{"compound": "ordered Zr0.5Ti0.5Mn2", "space_group": "No. 164", "method": "HSE06", "computed band gap E_g [eV]": 0.0}
{"compound": "ThPt2B2C", "space_group": "No. 139", "method": "r2SCAN", "bulk elastic modulus [GPa]": 230}
{"compound": "Bi2Al4O9", "space_group": "Pbam", "system": "(001) surface", "method": "r2SCAN", "E_surf [J m⁻²]": 0.9}
{"compound": "K2Ca3Si3O10", "space_group": "No. 2", "method": "r2SCAN", "average volume per atom [A^3/atom]": 14}
{"compound": "MnNbS5", "space_group": "P21/m", "method": "r2SCAN+rVV10", "ρλ along the worst axis [×10⁻¹⁶ Ω m²]": 438}
{"compound": "La3CuSnSe7", "space_group": "No. 173", "method": "r2SCAN", "lowest Γ-point phonon frequency excluding acoustic modes (imaginary reported as negative) [1/cm]": 38.38, "orientationally averaged electronic relative permittivity ε_r,∞": 7.953, "isotropically averaged refractive index n(λ → ∞)": 2.820}
{"compound": "KYHfTiO6", "space_group": "No. 216", "system": "4 GPa", "method": "mBJ", "computed E_g^dir [eV]": 3.329}
{"compound": "ZnInON", "space_group": "No. 29", "method": "r2SCAN+rVV10", "theoretical density [g/cm³]": 6.44, "formation energy with respect to competing phases [meV/atom]": 33, "cohesive energy E_c [eV per atom]": 3.87}
{"compound": "Rb3CaMn2F9", "space_group": "No. 164", "method": "r2SCAN+U", "shortest Mn–F bond length [Å]": 2.11, "shortest Ca–F bond length [Å]": 2.22, "shortest Rb–F bond length [Å]": 3.02}
{"compound": "LaCoIrGe2", "space_group": "No. 119", "method": "PET-OMat-S (machine-learned potential)", "lowest Γ-point phonon frequency excluding acoustic modes (imaginary reported as negative) [1/cm]": 105.3}
{"compound": "VMn4Co10Ge5", "space_group": "No. 166", "method": "r2SCAN+SOC", "orbital moment per V atom (M ∥ c) [μ_B]": 0.008, "orbital moment per V atom (M ∥ a) [μ_B]": 0.007}
{"compound": "C4H14N2O10S2V", "space_group": "P-1", "method": "r2SCAN+U+rVV10", "energy above the convex hull [meV/atom]": 114, "theoretical density [g/cm³]": 2.03}
{"compound": "LaSbO4", "space_group": "C2/c", "method": "r2SCAN", "bulk elastic modulus [GPa]": 135}
{"compound": "Cd2Hg2ZnTe5", "space_group": "No. 8", "method": "vdW-DF2", "enthalpy of formation [eV per atom]": -0.3}
{"compound": "cubic InN", "system": "Li dopant on an In site (LiIn), substitution level 1/27", "method": "LDA", "remark": "doubtful", "total spin magnetic moment of the cell [μ_B]": 0.232, "maximum spin magnetic moment on a single atom [μ_B]": 0.037}
{"compound": "LiBa2CuO4", "space_group": "No. 123", "method": "SevenNet-l3i5 (machine-learned potential)", "Hill shear modulus [GPa]": 40.65, "Young's modulus (Voigt–Reuss–Hill average) [GPa]": 103.1, "C11 [GPa]": 173.4, "C12 [GPa]": 31.08, "C13 [GPa]": 30.73, "C33 [GPa]": 140.2}